Computed values

PET-OMat-S (machine-learned potential) gives Ga3AlP2SbAs [P1] a unit-cell volume of 378.2 Å³ and a number of formula units Z of 2.

r2SCAN+rVV10 predicts that NaLaSiSe₄ [Ama2] has a unit-cell volume of 726.3 Å³, a number of atoms in the cell of 28 and a volume per atom of 25.94 Å³.

DFT-r2SCAN predicts that InTa₃N₆ [C2/m] has a unit-cell volume (Z = 16) of 2600 Å³ and a volume per atom of 16.25 Å³.

DFT-r2SCAN predicts that CaLa₅Y₆ [C2/m] has a unit-cell volume (24 atoms) of 863.3 Å³ and a volume per atom of 35.97 Å³.

PET-MAD-S 1.6 (machine-learned potential) predicts that K₂SnWF₁₂ [Cmmm] has a unit-cell volume (32 atoms) of 553.6 Å³.

PET-OMat-S (machine-learned potential) predicts that CrB-type manganese monoboride has a unit-cell volume (8 atoms) of 66.55 Å³ and a volume per atom of 8.318 Å³.

r2SCAN+rVV10 predicts that C₃₂H₃₂N₂ [P1̄] has a unit-cell volume of 553.7 Å³ and a number of atoms in the cell of 66.

DFT-r2SCAN predicts that RbKAl₂Si₂ [Pmma] has a unit-cell volume of 313.3 Å³ and a number of formula units Z of 2.

DFT-r2SCAN predicts that Sr₃Ag₂Te₂ [R3̄m] has a unit-cell volume (hexagonal axes) of 1389 Å³ and a number of atoms in the cell of 42.

DFT-PBEsol gives In₃Te₂S₂ [P1̄] a unit-cell volume of 181.2 Å³ and a number of formula units Z of 1.

optB88-vdW gives Hf₃Te₂ [I4/mmm] a unit-cell volume of 252.3 Å³, a number of atoms in the cell of 10 and a volume per atom of 25.23 Å³.

DFT-r2SCAN predicts that Ba₂ZnIrO₆ [Fm3̄m] has a unit-cell volume (40 atoms) of 530.8 Å³.